WMnCa2O6 (space group R3) by r2SCAN+U -> spontaneous polarisation 44.2 μC/cm², switching barrier upper bound 8.3 meV/atom, polar well depth upper bound 8.3 meV/atom, ideal switching field upper bound 4.8 MV/cm, non-polar reference's energy above the crystal 8.3 meV/atom
Mg2InNbO6 (space group R3) by DFT (r2SCAN) -> spontaneous polarisation 87.3 μC/cm², switching barrier upper bound 87.2 meV/atom, polar well depth upper bound 53.9 meV/atom, ideal switching field upper bound 54.4 MV/cm, non-polar reference's energy above the crystal 53.9 meV/atom
ZnSeF (space group C2) by DFT (r2SCAN) -> spontaneous polarisation 47.8 μC/cm², switching barrier upper bound 131 meV/atom, polar well depth upper bound 131 meV/atom, ideal switching field upper bound 34.1 MV/cm, non-polar reference's energy above the crystal 131 meV/atom